First-principles data

| Compound | Space group | Case | Method | Remark | Result |
|---|---|---|---|---|---|
| zircon (ZrSiO4) | - | H_i–Y_Zr center | PBE0 | - | E(2−/0) - E_VBM 5.47 eV |
| tetragonal cadmium zinc selenide (CdZnSe2) | I-42d | F_Se defect | r²SCAN+rVV10 with HSE06 band edges | - | E(1−/1+) - E_VBM 1.58 eV; E_CBM - E(1−/1+) 0.32 eV |
| orthorhombic barium titanium sulfide (Ba2TiS4) | Pnma | F_S defect, Wyck. 4c, x/a = 0.19, y/b = 0.25, z/c = 0.4 | r²SCAN+rVV10 with HSE06 band edges | further charges may be stable | E(0/1+) - E_VBM 2.40 eV; E_CBM - E(0/1+) 0.56 eV |
| β-silicon nitride | - | H_i–Si_N center | r2SCAN | - | E(0/2+) - E_VBM 1.08 eV; E(2−/0) - E_VBM 3.86 eV |
| tetragonal yttrium orthovanadate | I4_1/amd | Vac_O defect | HSE06 | further charges may be stable | E(1+/2+) - E_VBM 2.63 eV; E_CBM - E(1+/2+) 1.94 eV; E(0/1+) - E_VBM 3.63 eV; E_CBM - E(0/1+) 0.94 eV |
| BaMgAsF | P4/nmm | Cr on Mg's site | HSE06 | - | E(1+/2+) - E_VBM 0.06 eV; E_CBM - E(1+/2+) 2.14 eV; E(0/1+) - E_VBM 0.55 eV; E_CBM - E(0/1+) 1.65 eV; E(1−/0) - E_VBM 1.28 eV; E_CBM - E(1−/0) 0.92 eV |
| hexagonal Al3BC3 | P6_3cm | Be_B defect, 4b site (1/3, 2/3, 0.26) | HSE06 | - | E(1−/0) - E_VBM 0.16 eV; E_CBM - E(1−/0) 2.42 eV |
| trigonal zinc sulfide | P3m1 | Zn_i defect | DD-RSH-CAM | further charges may be stable | E(1+/2+) - E_VBM 2.73 eV; E_CBM - E(1+/2+) 1.37 eV; E(0/1+) - E_VBM 2.97 eV; E_CBM - E(0/1+) 1.12 eV |
| delta-strontium metasilicate | - | V_O defect, Wyck. 2i, x/a = 0.43, y/b = 0.37, z/c = 0.4 | HSE06 | further charges may be stable | E(0/2+) - E_VBM 3.07 eV; E_CBM - E(0/2+) 3.12 eV |
| delafossite AgScO2 | R-3m | Ag on Sc's site | r²SCAN with HSE06 band edges | - | E(1−/0) - E_VBM 1.32 eV; E_CBM - E(1−/0) 2.19 eV |
| tetragonal yttrium silver telluride (YAgTe2) | P-42_1m | F_Te defect | r²SCAN+rVV10 with HSE06 band edges | further charges may be stable | E(1−/1+) - E_VBM 1.20 eV; E_CBM - E(1−/1+) 0.25 eV |
| Y3ScO6 | Cmc21 | interstitial O | r²SCAN with HSE06 band edges | - | E(2−/1−) - E_VBM 1.92 eV; E_CBM - E(2−/1−) 3.47 eV |
| Y4Al2O9 | P21/c | Mg on Y's site, site 4e at 0.34 0.13 0.94 | HSE06 | - | E(1+/2+) - E_VBM 0.83 eV; E_CBM - E(1+/2+) 5.21 eV; E(1−/1+) - E_VBM 1.30 eV; E_CBM - E(1−/1+) 4.74 eV |
| Bi2TeO6 | P21/c | Sb on Te's site | DD-RSH-CAM | - | E(0/1+) - E_VBM 1.57 eV; E_CBM - E(0/1+) 4.52 eV; E(1−/0) - E_VBM 1.74 eV; E_CBM - E(1−/0) 4.35 eV |
| cubic scandium oxide | Ia-3 | N_O–Al_Sc center | r2SCAN | - | E(0/2+) - E_VBM 1.24 eV; E(1−/0) - E_VBM 1.72 eV |
| hexagonal lanthanum fluoride selenide | P6_3/mmc | Se_F defect | HSE06 | - | E(2+/3+) - E_VBM 0.53 eV; E_CBM - E(2+/3+) 2.10 eV; E(1+/2+) - E_VBM 0.54 eV; E_CBM - E(1+/2+) 2.09 eV; E(1−/1+) - E_VBM 1.59 eV; E_CBM - E(1−/1+) 1.04 eV |